[PBEsol] DyAuIn (space group P-62m): conventional cell volume (Z = 3) = 198.0 Å³
[PET-OMAD-S (machine-learned potential)] HfCuZn4 (space group Cmmm): conventional cell volume (12 atoms) = 174.9 Å³
[PBEsol] KAuH2O2 (space group Pm): conventional cell volume = 77.03 Å³, number of atoms in the cell = 6
[r2SCAN+SOC] WRuN (space group P4/nmm): conventional cell volume = 69.02 Å³, number of formula units Z = 2
[r2SCAN] Cu7InP16 (space group P1): conventional cell volume = 417.1 Å³, number of atoms in the cell = 24
[HSE06] ZnWN2 (space group P63mc): conventional cell volume (8 atoms) = 83.90 Å³, volume per atom = 10.49 Å³
[r2SCAN] Cd5S3SeTe (space group R3m): conventional cell volume (hexagonal axes) = 836.0 Å³, number of formula units Z = 3, volume per atom = 27.87 Å³
[SG4] SnGe2C (space group R3m): conventional cell volume (hexagonal axes) = 228.9 Å³, number of atoms in the cell = 12
[r2SCAN] KNdO2 (space group R-3m): conventional cell volume (hexagonal axes) = 212.6 Å³, number of formula units Z = 3
[PBEsol] Fe2CoMnNi4 (space group Pmmm): conventional cell volume (Z = 1) = 87.40 Å³
[PBE+D3] B1 calcium monoselenide: conventional cell volume (Z = 4) = 206.2 Å³, volume per atom = 25.78 Å³
[MACE-MPA-0 (machine-learned potential)] Hf2GeSiO8 (space group Cmm2): conventional cell volume = 254.5 Å³, number of atoms in the cell = 24
[PBE] In3GaAs2P2 (space group R3m): conventional cell volume (hexagonal axes) = 638.1 Å³, number of formula units Z = 3
[r2SCAN] BT4 (space group Pmmn): conventional cell volume (Z = 2) = 348.6 Å³, volume per atom = 12.45 Å³
[PBE] CsTlBrF2 (space group Imm2): conventional cell volume = 588.4 Å³, number of formula units Z = 4, volume per atom = 29.42 Å³
[r2SCAN+rVV10] LaBiSb (space group P4/nmm): conventional cell volume = 189.3 Å³, number of atoms in the cell = 6
[rSCAN] elemental silicon-I: conventional cell volume (8 atoms) = 160.5 Å³
[GFN1-xTB (tight binding)] MoSSe (space group P-3m1) (remark: doubtful: it relaxed to a cell whose proportions differ from the given one's by over 8%): conventional cell volume (Z = 2) = 114.8 Å³
[PET-MAD-S 1.6 (machine-learned potential)] Mo4ZnGaC2 (space group P-6m2): conventional cell volume = 106.4 Å³, number of atoms in the cell = 8
[r2SCAN] Ag7Sn (space group Fm-3m): conventional cell volume (Z = 4) = 575.5 Å³
[r2SCAN] SrMg2Bi2 (space group P-3m1): conventional cell volume (5 atoms) = 160.0 Å³
[PBE] sodium orthotitanate (space group P-1): conventional cell volume = 261.0 Å³, number of formula units Z = 2
[r2SCAN] Ga7P3N2Sb2 (space group R3m): conventional cell volume (hexagonal axes) = 831.4 Å³, number of atoms in the cell = 42
[PBE] MgB2ZrO6 (space group R-3): conventional cell volume (hexagonal axes, Z = 3) = 304.9 Å³, volume per atom = 10.16 Å³